Simulation summary

According to r²SCAN, Mg3Ir2Cu (Cmmm, No. 65) has a lightness (L*) of 82, a CIE a* of 2, a CIELAB b* (+ yellow, − blue) of 3 and a chroma C* of 4.

According to r²SCAN, BaMg6Cd2 (P4/mmm, No. 123) has a lightness (L*) of 88, a CIE a* of 1, a CIELAB b* (+ yellow, − blue) of -4 and a chroma C* of 4.

According to r²SCAN, Ir2CrGa (P4/mmm) has a lightness (L*) of 78, a CIE a* of 3, a CIELAB b* (+ yellow, − blue) of -3 and a chroma C* of 4.

At the r²SCAN level, La2Ru (Pnma, No. 62) shows a lightness (L*) of 78, a CIE a* of 0.00, a CIELAB b* (+ yellow, − blue) of 0.00 and a chroma C* of 1.

According to r²SCAN, Zr3Zn5 (Amm2) has a lightness (L*) of 78, a CIE a* of 2, a CIELAB b* (+ yellow, − blue) of 2 and a chroma C* of 3.

According to r2SCAN+rVV10, MgIn2Bi2 (Cm, No. 8) has a lightness (L*) of 84, a CIE a* of -1, a CIELAB b* (+ yellow, − blue) of 0.00 and a chroma C* of 1.

At the r²SCAN level, Ca3HfTa3N8 (R-3m, No. 166) shows a lightness (L*) of 56, a CIE a* of -1, a CIELAB b* (+ yellow, − blue) of -14 and a chroma C* of 14.

At the r²SCAN level, BaAu7Ge2 (Cmmm) shows a lightness (L*) of 72, a CIE a* of 7, a CIELAB b* (+ yellow, − blue) of -3 and a chroma C* of 7.

At the r²SCAN level, La3PdPt3 (Imm2, No. 44) shows a lightness (L*) of 74, a CIE a* of -2, a CIELAB b* (+ yellow, − blue) of -3 and a chroma C* of 4.

At the r²SCAN level, VMn5Si2 (R-3m, No. 166) shows a lightness (L*) of 78, a CIE a* of 0.00, a CIELAB b* (+ yellow, − blue) of -5 and a chroma C* of 5.

According to r²SCAN, Dy4PdGa12 (Im-3m) has a lightness (L*) of 83, a CIE a* of 0.00, a CIELAB b* (+ yellow, − blue) of -2 and a chroma C* of 2.

At the r²SCAN level, Ba2ZnIn3 (Cm, No. 8) shows a lightness (L*) of 79, a CIE a* of 0.00, a CIELAB b* (+ yellow, − blue) of -2 and a chroma C* of 2.

According to r2SCAN+rVV10, Y6As2PTe3 (C2/m, No. 12) has a lightness (L*) of 58, a CIE a* of -1, a CIELAB b* (+ yellow, − blue) of -5 and a chroma C* of 5.

According to r²SCAN, YAg7Al5 (Imm2, No. 44) has a lightness (L*) of 83, a CIE a* of 0.00, a CIELAB b* (+ yellow, − blue) of 1 and a chroma C* of 1.

At the r²SCAN level, Sc5Ru6Sn (Cmmm, No. 65) shows a lightness (L*) of 70, a CIE a* of -3, a CIELAB b* (+ yellow, − blue) of -3 and a chroma C* of 4.

At the r2SCAN+rVV10 level, LiHg2I (Cmcm) shows a lightness (L*) of 75, a CIE a* of 2, a CIELAB b* (+ yellow, − blue) of 0.00 and a chroma C* of 2.

At the r²SCAN level, CaIrB (P-6m2) shows a lightness (L*) of 69, a CIE a* of -4, a CIELAB b* (+ yellow, − blue) of -14 and a chroma C* of 15.

According to r²SCAN, Ca4Cu2Ag5 (P2/m, No. 10) has a lightness (L*) of 86, a CIE a* of -1, a CIELAB b* (+ yellow, − blue) of 5 and a chroma C* of 6.

At the r²SCAN level, BaRhIrZn (R3m) shows a lightness (L*) of 75, a CIE a* of -1, a CIELAB b* (+ yellow, − blue) of 1 and a chroma C* of 2.

According to r²SCAN, Sc2RhGe3 (Cm, No. 8) has a lightness (L*) of 79, a CIE a* of 0.00, a CIELAB b* (+ yellow, − blue) of 1 and a chroma C* of 1.

According to r²SCAN, La2Zn2In (Cmmm, No. 65) has a lightness (L*) of 80, a CIE a* of 0.00, a CIELAB b* (+ yellow, − blue) of 1 and a chroma C* of 1.

At the r²SCAN level, Zr5Zn4Si4 (I4/m) shows a lightness (L*) of 75, a CIE a* of 1, a CIELAB b* (+ yellow, − blue) of -3 and a chroma C* of 3.

According to r²SCAN, ZnGaSn (I4mm, No. 107) has a lightness (L*) of 96, a CIE a* of 0.00, a CIELAB b* (+ yellow, − blue) of 0.00 and a chroma C* of 1.

According to r²SCAN, Sc3TiIn4 (P4/mmm, No. 123) has a lightness (L*) of 74, a CIE a* of 0.00, a CIELAB b* (+ yellow, − blue) of -1 and a chroma C* of 1.

At the r²SCAN level, TiCrSi (P-62m, No. 189) shows a lightness (L*) of 77, a CIE a* of 1, a CIELAB b* (+ yellow, − blue) of -4 and a chroma C* of 4.

According to r²SCAN, SrSc4In5 (P4/mmm, No. 123) has a lightness (L*) of 79, a CIE a* of 0.00, a CIELAB b* (+ yellow, − blue) of 2 and a chroma C* of 2.

According to r²SCAN, LaIrCuGa5 (Imm2, No. 44) has a lightness (L*) of 80, a CIE a* of 0.00, a CIELAB b* (+ yellow, − blue) of 2 and a chroma C* of 2.

At the r²SCAN level, FeB-type YCu shows a lightness (L*) of 78, a CIE a* of 0.00, a CIELAB b* (+ yellow, − blue) of 7 and a chroma C* of 7.

According to r²SCAN, TiVPt2 (P4/mmm, No. 123) has a lightness (L*) of 82, a CIE a* of 1, a CIELAB b* (+ yellow, − blue) of 5 and a chroma C* of 5.

According to r²SCAN, Sr2PtGa3Al4 (P-4m2, No. 115) has a lightness (L*) of 80, a CIE a* of -1, a CIELAB b* (+ yellow, − blue) of -1 and a chroma C* of 2.

According to r²SCAN, Y2ScPd (P4/mmm) has a lightness (L*) of 77, a CIE a* of 2, a CIELAB b* (+ yellow, − blue) of 8 and a chroma C* of 8.

According to r²SCAN, GdCuAl (P-62m, No. 189) has a lightness (L*) of 79, a CIE a* of 0.00, a CIELAB b* (+ yellow, − blue) of 3 and a chroma C* of 3.